First-principles data

TiNpS3 (Pnma) was studied in DFT (r2SCAN), where its electrons per atom (filled shells, Np 6d) equals 2.0, its electrons per atom (filled shells, Np 5f) equals 4.2, its band centre from the Fermi level (filled shells, Np 5f) equals -0.92 eV, its electrons per atom (filled shells, Ti 3d) equals 2.7, its band centre from the Fermi level (filled shells, Ti 3d) equals -2.97 eV and its electrons per atom (filled shells, S 3p) equals 4.6.
RuHfZnO6 (Pbcn) was studied in r2SCAN+rVV10, where its formation energy equals -1.97 eV/atom.
Within DFT (r2SCAN), Pd2IrMgB (P4/mmm) is found to have a field gradient Vzz (B) of -0.74 ×10²¹ V/m², a field gradient's asymmetry (B) of 0.00, a quadrupole coupling size (B) of 0.730 MHz and a highest NQR line (B) of 0.365 MHz.
Within MACE-MPA-0 (machine-learned potential), AlScSi2 (P-3m1) (remark: without LO-TO splitting) is found to have a highest zone-center phonon frequency of 384 cm-1.
AuGe3Te4 (Amm2) was studied in r2SCAN+rVV10, where its bulk modulus equals 59 GPa.
Ge3As4 (P-43m) was studied in DFT-PBEsol, where its volume equals 22.7 Å³/atom.
C14H18I2N2P2 (P21) was studied in r2SCAN+rVV10, where its mean electron effective mass equals 9.00 m_e.
Within DFT (r2SCAN), Hf3Li2N4 (Immm) is found to have a shear modulus of 125 GPa and a Young's modulus of 306 GPa.
Within r2SCAN+rVV10, the SiO2(100) (P41212)/cubic AlAs(110) interface is found to have a shortest distance across of 1.73 Å.
Within r2SCAN+U, FeCoLaCaO6 (Pc) is found to have a net magnetic moment of 0.60 μB/atom.
Within DFT (r2SCAN), CaCu5-type LaCu5 (P6/mmm) is found to have a permittivity at 633 nm (ε1) of -5.7 and a permittivity at 633 nm (ε2) of 8.3.
Within DFT (r2SCAN), Al4SnS7 (Pmn21) is found to have an electrons per atom (filled shells, Al 3p) of 1.6, an electrons per atom (filled shells, Sn 5s) of 1.9, a band centre from the valence band top (filled shells, Sn 5s) of -4.74 eV, an electrons per atom (filled shells, Sn 5p) of 1.5, an electrons per atom (filled shells, S 3p) of 4.7 and a band centre from the valence band top (filled shells, S 3p) of -2.27 eV.